| crystal | symmetry | functional | result | measured |
|---|---|---|---|---|
| Ca4Ga3Si | Pmm2 | r2SCAN meta-GGA | convex hull distance ΔE_hull 9 meV atom⁻¹; energy of cohesion 3.25 eV/atom; DOS at E_F 0.54 per eV per atom; bare electronic specific heat coefficient γ 10.16 mJ/(mol K²); mass per unit volume 3.21 g/cm^3 | - |
| Sr₂Rh₄GeSb₃ | P4̄m2 | r2SCAN meta-GGA | convex hull distance ΔE_hull 34 meV atom⁻¹; energy of cohesion 4.45 eV/atom; DOS at E_F 0.61 per eV per atom; bare electronic specific heat coefficient γ 14.4 mJ/(mol K²); mass per unit volume 8.01 g/cm^3; E_form (SOC) -0.763 eV/atom | - |
| Ni4Rh4Pt | I4/mmm | r2SCAN meta-GGA | convex hull distance ΔE_hull 37 meV atom⁻¹; energy of cohesion 5.12 eV/atom; DOS at E_F 0.79 per eV per atom; bare electronic specific heat coefficient γ 16.83 mJ/(mol K²); mass per unit volume 12.13 g/cm^3; E_form (SOC) -0.003 eV/atom | - |
| CaNi₂O₄ | Pnma | r2SCAN+U | convex hull distance ΔE_hull 10 meV atom⁻¹; DOS at E_F 0.28 per eV per atom; bare electronic specific heat coefficient γ 4.55 mJ/(mol K²); mass per unit volume 5.33 g/cm^3 | - |
| La4SbAs2S | Imma | r2SCAN+rVV10 | convex hull distance ΔE_hull 34 meV atom⁻¹; energy of cohesion 5.52 eV/atom; DOS at E_F 0.29 per eV per atom; bare electronic specific heat coefficient γ 5.52 mJ/(mol K²); mass per unit volume 5.99 g/cm^3; E_form (SOC) -1.907 eV/atom | - |
| Ca3AgGe3 | Cmcm | r2SCAN meta-GGA | convex hull distance ΔE_hull 41 meV atom⁻¹; energy of cohesion 3.58 eV/atom; DOS at E_F 0.15 per eV per atom; bare electronic specific heat coefficient γ 2.52 mJ/(mol K²); mass per unit volume 4.49 g/cm^3 | - |
| CaPtGe | Imm2 | r2SCAN meta-GGA | convex hull distance ΔE_hull 0.0 meV atom⁻¹; energy of cohesion 4.86 eV/atom; DOS at E_F 0.33 per eV per atom; bare electronic specific heat coefficient γ 2.34 mJ/(mol K²); mass per unit volume 8.61 g/cm^3; E_form (SOC) -0.956 eV/atom | - |
| BaRhBi₂ | Cmcm | r2SCAN+rVV10 | convex hull distance ΔE_hull 0.0 meV atom⁻¹; energy of cohesion 3.96 eV/atom; DOS at E_F 0.46 per eV per atom; bare electronic specific heat coefficient γ 4.36 mJ/(mol K²); mass per unit volume 9.25 g/cm^3; E_form (SOC) -0.649 eV/atom | - |
| Co4NiPt | P6/mmm | r2SCAN meta-GGA | convex hull distance ΔE_hull 52 meV atom⁻¹; energy of cohesion 4.91 eV/atom; DOS at E_F 0.66 per eV per atom; bare electronic specific heat coefficient γ 9.36 mJ/(mol K²); mass per unit volume 11.51 g/cm^3; E_form (SOC) -0.030 eV/atom | - |
| LaZrSn | I4/mmm | r2SCAN meta-GGA | convex hull distance ΔE_hull 12 meV atom⁻¹; energy of cohesion 4.97 eV/atom; DOS at E_F 0.46 per eV per atom; bare electronic specific heat coefficient γ 3.27 mJ/(mol K²); mass per unit volume 6.57 g/cm^3; E_form (SOC) -0.675 eV/atom | - |
| Mg2GeBi | R3m | r2SCAN+rVV10 | convex hull distance ΔE_hull 95 meV atom⁻¹; energy of cohesion 2.73 eV/atom; DOS at E_F 0.26 per eV per atom; bare electronic specific heat coefficient γ 2.40 mJ/(mol K²); mass per unit volume 5.65 g/cm^3; E_form (SOC) -0.163 eV/atom | - |
| Sc₂ZrPd₅ | Pbam | r2SCAN meta-GGA | convex hull distance ΔE_hull 48 meV atom⁻¹; energy of cohesion 5.11 eV/atom; DOS at E_F 0.54 per eV per atom; bare electronic specific heat coefficient γ 10.08 mJ/(mol K²); mass per unit volume 8.63 g/cm^3 | - |
| La₁₂Ga₅Sn | Immm | r2SCAN meta-GGA | convex hull distance ΔE_hull 39 meV atom⁻¹; energy of cohesion 4.09 eV/atom; DOS at E_F 0.82 per eV per atom; bare electronic specific heat coefficient γ 34.7 mJ/(mol K²); mass per unit volume 6.10 g/cm^3; E_form (SOC) -0.505 eV/atom | - |
| ZnGa12Al6 | R-3 | r2SCAN meta-GGA | convex hull distance ΔE_hull 119 meV atom⁻¹; energy of cohesion 2.89 eV/atom; DOS at E_F 0.34 per eV per atom; bare electronic specific heat coefficient γ 15.4 mJ/(mol K²); mass per unit volume 5.23 g/cm^3 | - |
| Ti₆CrIr₅ | Cmmm | r2SCAN meta-GGA | convex hull distance ΔE_hull 18 meV atom⁻¹; energy of cohesion 6.43 eV/atom; DOS at E_F 0.60 per eV per atom; bare electronic specific heat coefficient γ 16.8 mJ/(mol K²); mass per unit volume 12.31 g/cm^3; E_form (SOC) -0.822 eV/atom | - |
| La₂Pt₉Al₁₆ | Immm | r2SCAN meta-GGA | convex hull distance ΔE_hull 0.0 meV atom⁻¹; energy of cohesion 5.39 eV/atom; DOS at E_F 0.24 per eV per atom; bare electronic specific heat coefficient γ 15.4 mJ/(mol K²); mass per unit volume 8.96 g/cm^3; E_form (SOC) -1.067 eV/atom | - |
| ScRu2Si | P4/mmm | r2SCAN meta-GGA | convex hull distance ΔE_hull 30 meV atom⁻¹; energy of cohesion 6.04 eV/atom; DOS at E_F 0.44 per eV per atom; bare electronic specific heat coefficient γ 4.16 mJ/(mol K²); mass per unit volume 8.16 g/cm^3 | - |
| Sc₄AsTeSe₂ | P2/m | r2SCAN meta-GGA | convex hull distance ΔE_hull 53 meV atom⁻¹; energy of cohesion 4.93 eV/atom; DOS at E_F 0.50 per eV per atom; bare electronic specific heat coefficient γ 9.52 mJ/(mol K²); mass per unit volume 5.17 g/cm^3; E_form (SOC) -1.636 eV/atom | - |
| Cs3RbZn2F9 | P-3m1 | r2SCAN meta-GGA | convex hull distance ΔE_hull 27 meV atom⁻¹; energy of cohesion 3.57 eV/atom; DOS at E_F 0.30 per eV per atom; bare electronic specific heat coefficient γ 10.6 mJ/(mol K²); mass per unit volume 4.94 g/cm^3 | - |
| K₄Pu₃ZrSe₈ | R3̄m | r2SCAN+rVV10 | convex hull distance ΔE_hull 11 meV atom⁻¹; energy of cohesion 4.42 eV/atom; DOS at E_F 0.55 per eV per atom; bare electronic specific heat coefficient γ 20.6 mJ/(mol K²); mass per unit volume 5.77 g/cm^3; E_form (SOC) -1.745 eV/atom | - |
| AlAm₃O₅ | I4/mcm | r2SCAN meta-GGA | convex hull distance ΔE_hull 53 meV atom⁻¹; energy of cohesion 5.80 eV/atom; DOS at E_F 0.64 per eV per atom; bare electronic specific heat coefficient γ 13.59 mJ/(mol K²); mass per unit volume 11.13 g/cm^3; E_form (SOC) -3.049 eV/atom | - |
| Sr₃TiIrO₇ | I4mm | r2SCAN meta-GGA | convex hull distance ΔE_hull 22 meV atom⁻¹; energy of cohesion 5.79 eV/atom; DOS at E_F 0.16 per eV per atom; bare electronic specific heat coefficient γ 4.4 mJ/(mol K²); mass per unit volume 6.51 g/cm^3; E_form (SOC) -2.717 eV/atom | - |
| ZrCuAgIn | F4̄3m | r2SCAN meta-GGA | convex hull distance ΔE_hull 75 meV atom⁻¹; energy of cohesion 3.90 eV/atom; DOS at E_F 0.34 per eV per atom; bare electronic specific heat coefficient γ 3.24 mJ/(mol K²); mass per unit volume 8.77 g/cm^3 | - |
| Co₂PS₃ | P2₁ | r2SCAN meta-GGA | convex hull distance ΔE_hull 36 meV atom⁻¹; energy of cohesion 4.12 eV/atom; DOS at E_F 0.22 per eV per atom; bare electronic specific heat coefficient γ 3.12 mJ/(mol K²); mass per unit volume 4.99 g/cm^3 | - |
| Au₄Al | I4/m | r2SCAN meta-GGA | convex hull distance ΔE_hull 19 meV atom⁻¹; energy of cohesion 3.65 eV/atom; DOS at E_F 0.25 per eV per atom; bare electronic specific heat coefficient γ 2.90 mJ/(mol K²); mass per unit volume 15.93 g/cm^3; E_form (SOC) -0.197 eV/atom | Au4Al (cubic): density = 16.38 g/cm³ (X-ray density from lattice constant) |
| BaMgAu2Sn | I-4m2 | r2SCAN meta-GGA | convex hull distance ΔE_hull 57 meV atom⁻¹; energy of cohesion 3.44 eV/atom; DOS at E_F 0.43 per eV per atom; bare electronic specific heat coefficient γ 5.10 mJ/(mol K²); mass per unit volume 8.76 g/cm^3; E_form (SOC) -0.684 eV/atom | - |
| Rb₃SrCe₂O₆ | C2/m | r2SCAN+U | convex hull distance ΔE_hull 0.0 meV atom⁻¹; DOS at E_F 0.73 per eV per atom; bare electronic specific heat coefficient γ 20.6 mJ/(mol K²); mass per unit volume 5.30 g/cm^3 | - |
| Mg₁₄VZn | Amm2 | r2SCAN meta-GGA | convex hull distance ΔE_hull 57 meV atom⁻¹; energy of cohesion 1.84 eV/atom; DOS at E_F 0.33 per eV per atom; bare electronic specific heat coefficient γ 12.5 mJ/(mol K²); mass per unit volume 2.22 g/cm^3 | - |
| Ba₂Sr₅Sb₃O₂ | I4/mmm | r2SCAN+rVV10 | convex hull distance ΔE_hull 32 meV atom⁻¹; energy of cohesion 4.21 eV/atom; DOS at E_F 0.40 per eV per atom; bare electronic specific heat coefficient γ 11.4 mJ/(mol K²); mass per unit volume 5.09 g/cm^3; E_form (SOC) -1.858 eV/atom | - |
| NiCoTe2 | P-4m2 | r2SCAN+rVV10 | convex hull distance ΔE_hull 107 meV atom⁻¹; energy of cohesion 3.81 eV/atom; DOS at E_F 0.60 per eV per atom; bare electronic specific heat coefficient γ 5.68 mJ/(mol K²); mass per unit volume 7.22 g/cm^3; E_form (SOC) -0.080 eV/atom | - |
| La₁₂Ni₆O₂₅ | C222 | r2SCAN+U | convex hull distance ΔE_hull 24 meV atom⁻¹; DOS at E_F 0.06 per eV per atom; bare electronic specific heat coefficient γ 6.0 mJ/(mol K²); mass per unit volume 7.01 g/cm^3 | - |
| Zr₂Au₂Ga₃ | Cmcm | r2SCAN meta-GGA | convex hull distance ΔE_hull 101 meV atom⁻¹; energy of cohesion 4.33 eV/atom; DOS at E_F 0.37 per eV per atom; bare electronic specific heat coefficient γ 6.16 mJ/(mol K²); mass per unit volume 10.23 g/cm^3; E_form (SOC) -0.520 eV/atom | - |